First-principles data

PBEsol+DMFT gives CrAs2Se6 [R3] (at the lattice parameters of CrP2Se6) a largest paramagnetic-state d-shell local moment at long times of 3.082 μ_B and a max. d-shell μ_inst of 3.337 μ_B.

DFT-r2SCAN predicts that PdAsO4 [Pnc2] has a principal EFG component Vzz at the As site of -3.67 ×10²¹ V/m², an asymmetry parameter η of the As EFG tensor of 0.47, an As NQCC (absolute value) of 27.6 MHz and a highest pure quadrupole resonance frequency of arsenic of 14.3 MHz.

DFT-r2SCAN predicts that HfAsSe [Immm] has a compression modulus of 104 GPa.

DFT-PBEsol predicts that CaYAu2Ge2 [P-3m1] has a lowest optical phonon frequency at Γ (imaginary shown as negative) of -61.98 1/cm.